First-principles data

## WTa (Fd-3m)
DFT-r2SCAN results
electrons' mean free path at 300 K: 10.29 nm